DFT results

formula; space group; functional; result
Rb6ScAlO6; Cm; SevenNet-l3i5 (machine-learned potential); conventional cell volume (Z = 2) 603.6 Å³
CoNi3; R-3m; DFT-PBEsol; "unit cell volume (hexagonal axes) 124.7 Å³; number of formula units Z 3; volume per atom 10.39 Å³"
Ti2HfCN2; I4/mmm; DFT-PBE; "conventional cell volume (12 atoms) 128.0 Å³; volume per atom 10.67 Å³"
ZnAsS3; C2/m; rVV10; "unit cell volume 431.5 Å³; number of atoms in the cell 20; volume per atom 21.58 Å³"
Ge4S7O; P1; DFT-r2SCAN; cell volume (12 atoms) 278.1 Å³
PdSnS4; P2/m; r2SCAN+rVV10; "cell volume 128.3 Å³; number of atoms in the cell 6; volume per atom 21.38 Å³"
CdCl2-type MnCl2; -; LAK; unit-cell volume (hexagonal axes, Z = 3) 211.6 Å³
Mo3Pt5; Pmm2; DFT-r2SCAN; volume of the unit cell (8 atoms) 122.6 Å³
PbSiGe2; Amm2; PET-OMat-S (machine-learned potential); "unit cell volume (Z = 4) 435.9 Å³; volume per atom 27.24 Å³"
Mg3SnTe4; P4/mmm; vdW-DF; volume of the conventional unit cell (8 atoms) 242.1 Å³
HgS; Cmc2_1; DFT (LDA); volume of the unit cell (Z = 4) 198.4 Å³
WAl5; P6_322; DFT-PBEsol; "unit-cell volume 181.9 Å³; number of formula units Z 2"
Zn3P2S8; P-4n2; DFT-r2SCAN; "conventional cell volume 557.7 Å³; number of formula units Z 2; volume per atom 21.45 Å³"
DyCuAs2; P4/nmm; SevenNet-l3i5 (machine-learned potential); "unit-cell volume (8 atoms) 150.6 Å³; volume per atom 18.82 Å³"
Sr3Y2Pd5; P4/mmm; DFT (LDA); "volume of the unit cell 220.4 Å³; number of atoms in the cell 10; volume per atom 22.04 Å³"
BeMoO4; P6_422; DFT-r2SCAN; "volume of the unit cell 286.6 Å³; number of atoms in the cell 18"